formula; symmetry; method; remark; result
Co4Rh; I4/m; r2SCAN; -; magnetic moment 8.54 μB/formula unit
Ba2AgO3; Immm, #71; PBEsol; -; net magnetic moment 0.00 μB per formula unit
Sc4GaTe3; P2/c, #13; r2SCAN; -; total magnetic moment 0.00 μB per formula unit
NaAl2Ge; I4/mmm, #139; r2SCAN; -; total magnetic moment 0.00 μB per formula unit
LuHfNbO6; Cc, #9; HSE06; -; total spin moment per formula unit 0.00 μB
Nb2MoCo9; P63mc, #186; PBE; another spin order may be lower; total magnetic moment 10.30 μB/formula unit
K4Sn3Se8; Ccce, #68; r2SCAN+rVV10; -; total magnetic moment 0.00 μB per formula unit
Y4Co19Ir; Immm, #71; r2SCAN; -; total magnetic moment 31.4 μB per formula unit
Tm3O3ICl2; R-3, #148; PBE; 4f moments left out; total magnetic moment 0.00 μB per formula unit
ThCuPO; P4/nmm, #129; r2SCAN; -; magnetic moment per formula unit 0.00 μB
BaCu6O4; P21/c, #14; r2SCANh; -; net magnetic moment 0.00 μB/formula unit
Zn4BeS5; I-4m2, #119; r2SCAN; -; magnetic moment 0.00 μB per formula unit